DFT results

formula, symmetry, functional, remark, energy of formation [eV/atom]
In2SSeTe, Pm, PET-OMat-S+D3(BJ) (machine-learned potential), -, -0.46
MgYCuZn, F-43m, SCAN, doubtful: it includes the strain energy of another functional's geometry, -0.34
FeCoNi6, Cmcm, r²SCAN, -, -0.06
Hf5Au, C2/m, r²SCAN, -, -0.13
ZnN4H8Cl2, C2/m, r²SCAN, -, -0.46
Nb2Ru, P-3m1, revTPSS, doubtful: it includes the strain energy of another functional's geometry, -0.20
TaRu5Al4, P4/mmm, HSE06, -, -0.86
CoRhAs, Pnma, r²SCAN, -, -0.25
Tl2YBiSe4, P2/m, r²SCAN+rVV10, -, -1.05
CsRb2InI6, R3, PBEsol, -, -1.26
LiGaHfBr6, P-31c, r²SCAN+rVV10, -, -1.37
Ba2Ag6AuZn, C2/m, r²SCAN, -, -0.20
Na2PuCl5, Cmcm, r²SCAN+rVV10, -, -2.25
Sc3CoCu2, P4/mmm, r²SCAN, -, -0.29
LaCu7Zn5, Imm2, r²SCAN, -, -0.12
Na2SeF6, P-31m, r²SCAN, -, -2.30
C8H7O9Tb, P-1, r²SCAN+rVV10, -, -1.10
In4As3Sb, Pmm2, r²SCAN+SOC, -, -0.34
Sc2PtSe, Cmcm, r²SCAN, -, -1.56
Y2SnSe4, C2/m, PBEsol, -, -1.43
Pb2Bi2SnTe2Se2S2, R-3m, HSE06+D3, -, -0.44
ZrCu4ZnAl2, P4/mmm, r²SCAN, -, -0.24
InMo6Te6, C2/m, r²SCAN+rVV10, -, -0.25
Nb4Pd5Pt, Amm2, PBEsol, -, -0.39
Rb3Sc2PuS6, C2/m, r²SCAN+rVV10, -, -1.99